Simulation summary

formula & space group & functional & result \\
\hline
CsLiTcBr₆ & P312, no. 149 & r²SCAN+rVV10 & absolute value of the nuclear quadrupole coupling constant of lithium 0.0097 MHz; highest Li NQR frequency 0.0048 MHz; electric field gradient Vzz at Tc -0.018 ×10²¹ V/m²; η of the EFG at Tc 0.75; absolute value of the nuclear quadrupole coupling constant of technetium 0.057 MHz; highest Tc NQR frequency 0.009 MHz \\
V₄RuRh₄ & I4/mmm, no. 139 & r²SCAN & absolute value of the nuclear quadrupole coupling constant of ruthenium 67.4 MHz; highest Ru NQR frequency 20.2 MHz; electric field gradient Vzz at Rh 2.23 ×10²¹ V/m²; η of the EFG at Rh 0.95 \\
La₂HfO₅ & C2/c, no. 15 & r²SCAN & absolute value of the nuclear quadrupole coupling constant of hafnium 2240 MHz; highest Hf NQR frequency 465 MHz \\
La₂Ni₂InAl & Cm, no. 8 & r²SCAN & absolute value of the nuclear quadrupole coupling constant of aluminum 8.98 MHz; highest Al NQR frequency 2.48 MHz \\
ScZrGe & I4/mmm, no. 139 & r²SCAN & absolute value of the nuclear quadrupole coupling constant of zirconium 28.0 MHz; highest Zr NQR frequency 8.40 MHz; electric field gradient Vzz at Ge -1.62 ×10²¹ V/m²; η of the EFG at Ge 0.00; absolute value of the nuclear quadrupole coupling constant of germanium 7.69 MHz; highest Ge NQR frequency 1.28 MHz \\
Cu₃TaNbO₈ & P1, no. 1 & r²SCAN+U & absolute value of the nuclear quadrupole coupling constant of niobium 58.2 MHz; highest Nb NQR frequency 9.45 MHz \\
ZrTiAuIn & P4mm, no. 99 & r²SCAN & absolute value of the nuclear quadrupole coupling constant of titanium 11.5 MHz; highest Ti NQR frequency 2.46 MHz; electric field gradient Vzz at In -13.9 ×10²¹ V/m²; η of the EFG at In 0.00; absolute value of the nuclear quadrupole coupling constant of indium 259 MHz; highest In NQR frequency 43.1 MHz \\
Nb₂VGe₆ & C222, no. 21 & r²SCAN & absolute value of the nuclear quadrupole coupling constant of vanadium 0.980 MHz; highest V NQR frequency 0.210 MHz \\
LuCo(CO3)2 & R-3 & r²SCAN+U & absolute value of the nuclear quadrupole coupling constant of oxygen 7.56 MHz; highest O NQR frequency 2.04 MHz \\
CaNi₄Si₄ & I4/m, no. 87 & r²SCAN & absolute value of the nuclear quadrupole coupling constant of nickel 5.15 MHz; highest Ni NQR frequency 2.71 MHz; electric field gradient Vzz at Si -1.89 ×10²¹ V/m²; η of the EFG at Si 0.96 \\
HfZrTa2Sn2 & I4mm & r²SCAN & absolute value of the nuclear quadrupole coupling constant of zirconium 30.2 MHz; highest Zr NQR frequency 9.07 MHz; electric field gradient Vzz at Ta -14.6 ×10²¹ V/m²; η of the EFG at Ta 0.01; absolute value of the nuclear quadrupole coupling constant of tantalum 1120 MHz; highest Ta NQR frequency 240 MHz \\
BiInWO₆ & P3̄1c, no. 163 & r²SCAN & absolute value of the nuclear quadrupole coupling constant of indium 95.2 MHz; highest In NQR frequency 15.9 MHz; electric field gradient Vzz at W 6.46 ×10²¹ V/m²; η of the EFG at W 0.00; electric field gradient Vzz at O -3.59 ×10²¹ V/m²; η of the EFG at O 0.68 \\
Zr₄IrAl & I422, no. 97 & r²SCAN & absolute value of the nuclear quadrupole coupling constant of aluminum 3.28 MHz; highest Al NQR frequency 0.984 MHz \\
La₈RuPd₂C & P2/m, no. 10 & r²SCAN & absolute value of the nuclear quadrupole coupling constant of palladium 140 MHz; highest Pd NQR frequency 40.2 MHz; electric field gradient Vzz at C 0.20 ×10²¹ V/m²; η of the EFG at C 0.07 \\
Sr₂MgMoN₄ & Pmmn, no. 59 & r²SCAN & absolute value of the nuclear quadrupole coupling constant of magnesium 4.95 MHz; highest Mg NQR frequency 1.46 MHz; electric field gradient Vzz at Mo -9.20 ×10²¹ V/m²; η of the EFG at Mo 0.10; absolute value of the nuclear quadrupole coupling constant of molybdenum 4.90 MHz; highest Mo NQR frequency 1.47 MHz \\
BaSbF & P2₁/m, no. 11 & r²SCAN+rVV10 & absolute value of the nuclear quadrupole coupling constant of antimony 668 MHz; highest Sb NQR frequency 199 MHz; electric field gradient Vzz at F 0.14 ×10²¹ V/m²; η of the EFG at F 0.06 \\
Ca2MnF6 & P42/mnm & r²SCAN+U & absolute value of the nuclear quadrupole coupling constant of manganese 20.7 MHz; highest Mn NQR frequency 6.07 MHz \\
KUTiTe₅ & Pmma, no. 51 & r²SCAN+rVV10 & absolute value of the nuclear quadrupole coupling constant of titanium 17.1 MHz; highest Ti NQR frequency 3.66 MHz \\
CoMn₃O₈ & R3̄m, no. 166 & r²SCAN+U+rVV10 & absolute value of the nuclear quadrupole coupling constant of manganese 18.3 MHz; highest Mn NQR frequency 5.47 MHz \\
RbRuAsO6 & P312 & r²SCAN & absolute value of the nuclear quadrupole coupling constant of ruthenium 452 MHz; highest Ru NQR frequency 136 MHz; electric field gradient Vzz at As 1.29 ×10²¹ V/m²; η of the EFG at As 0.00; absolute value of the nuclear quadrupole coupling constant of arsenic 9.68 MHz; highest As NQR frequency 4.84 MHz \\
ZrGeAs & P4/nmm, no. 129 & r²SCAN & absolute value of the nuclear quadrupole coupling constant of germanium 72.1 MHz; highest Ge NQR frequency 12.0 MHz; electric field gradient Vzz at As 6.10 ×10²¹ V/m²; η of the EFG at As 0.00; absolute value of the nuclear quadrupole coupling constant of arsenic 45.9 MHz; highest As NQR frequency 22.9 MHz \\
ScPt3Zn2 & P4/mmm & r²SCAN & absolute value of the nuclear quadrupole coupling constant of zinc 2.07 MHz; highest Zn NQR frequency 0.621 MHz \\
Rb₂BaHg₂Se₄ & C2/m, no. 12 & r²SCAN+rVV10 & absolute value of the nuclear quadrupole coupling constant of barium 53.2 MHz; highest Ba NQR frequency 26.7 MHz \\
Ca₃CuIn₃Ge₂ & P6̄2m, no. 189 & r²SCAN & absolute value of the nuclear quadrupole coupling constant of copper 3.99 MHz; highest Cu NQR frequency 1.99 MHz; electric field gradient Vzz at In -8.06 ×10²¹ V/m²; η of the EFG at In 0.11; absolute value of the nuclear quadrupole coupling constant of indium 151 MHz; highest In NQR frequency 25.1 MHz \\
ErBi2O4I & P4/mmm & r²SCAN & absolute value of the nuclear quadrupole coupling constant of oxygen 3.91 MHz; highest O NQR frequency 1.07 MHz; electric field gradient Vzz at I 15.3 ×10²¹ V/m²; η of the EFG at I 0.00; absolute value of the nuclear quadrupole coupling constant of iodine 254 MHz; highest I NQR frequency 76.2 MHz \\
TiTcGa & I4mm, no. 107 & r²SCAN & absolute value of the nuclear quadrupole coupling constant of technetium 35.1 MHz; highest Tc NQR frequency 5.85 MHz; electric field gradient Vzz at Ga -4.96 ×10²¹ V/m²; η of the EFG at Ga 0.00; absolute value of the nuclear quadrupole coupling constant of gallium 20.5 MHz; highest Ga NQR frequency 10.2 MHz \\
La₂CoGe & P2₁/m, no. 11 & r²SCAN & absolute value of the nuclear quadrupole coupling constant of germanium 8.43 MHz; highest Ge NQR frequency 1.40 MHz \\
LaMgZnGe₂ & I4̄m2, no. 119 & r²SCAN & absolute value of the nuclear quadrupole coupling constant of magnesium 2.45 MHz; highest Mg NQR frequency 0.736 MHz; electric field gradient Vzz at Zn 0.10 ×10²¹ V/m²; η of the EFG at Zn 0.00; absolute value of the nuclear quadrupole coupling constant of zinc 0.306 MHz; highest Zn NQR frequency 0.092 MHz \\
Cs₂CeS₂Cl₂ & I4/mmm, no. 139 & r²SCAN+rVV10 & absolute value of the nuclear quadrupole coupling constant of sulfur 0.652 MHz; highest S NQR frequency 0.330 MHz; electric field gradient Vzz at Cl 2.52 ×10²¹ V/m²; η of the EFG at Cl 0.00; absolute value of the nuclear quadrupole coupling constant of chlorine 4.98 MHz; highest Cl NQR frequency 2.49 MHz \\
Ba₃Mg₄Au₄ & I4̄3m, no. 217 & r²SCAN & absolute value of the nuclear quadrupole coupling constant of magnesium 3.40 MHz; highest Mg NQR frequency 1.02 MHz \\
CeVSbO₆ & P3̄1c, no. 163 & r²SCAN+U & absolute value of the nuclear quadrupole coupling constant of antimony 43.4 MHz; highest Sb NQR frequency 13.0 MHz; electric field gradient Vzz at O 6.66 ×10²¹ V/m²; η of the EFG at O 0.74; absolute value of the nuclear quadrupole coupling constant of oxygen 4.12 MHz; highest O NQR frequency 1.14 MHz \\
LaInS₂ & R3m, no. 160 & r²SCAN+rVV10 & absolute value of the nuclear quadrupole coupling constant of indium 65.5 MHz; highest In NQR frequency 10.9 MHz \\